DFT results

| Formula | Symmetry | System | Method | Formation energy with Fermi level in mid gap [eV] |
|---|---|---|---|---|
| α-GeSe | Pnma, orthorhombic | As_Se center, in the growth regime where the defect forms most readily | r²SCAN+rVV10 with HSE06 band edges | 0.61 |
| LiMg2InSe4 | Pmn21 | Li on Mg's site, in the growth that favours it most | r²SCAN+rVV10 with HSE06 band edges | 0.29 |